Q: What does MACE-MPA-0 (machine-learned potential) give for wurtzite AlN [P6₃mc, hexagonal]?
A: The volume of the unit cell (Z = 2) is 42.71 Å³.

Q: What does PBEsol give for Rb₂TeS₂ [Cmc2₁, orthorhombic]?
A: The volume of the unit cell (Z = 4) is 614.2 Å³.

Q: What does r2SCAN give for the silver palladium zirconium fluoride AgPdZr₂F₁₁ [C2/m, monoclinic]?
A: The volume of the unit cell is 465.3 Å³, the number of formula units Z is 2 and the volume per atom is 15.51 Å³.

Task: estimate the PBE+D3(BJ) result for WTiSSe₃ [P3m1, trigonal].
Answer: volume of the unit cell (6 atoms) 118.3 Å³